Computed values

Task: estimate the r2SCAN with spin-orbit coupling result for ordered KNa1.5Li0.5Sb (P-4m2, #115).
Answer: valley splitting of the valence edge in r2SCAN 0.000 meV

Task: estimate the r2SCAN with spin-orbit coupling result for BaAlPbH (P3m1, #156).
Answer: valley splitting of the valence edge in r2SCAN 0.000 meV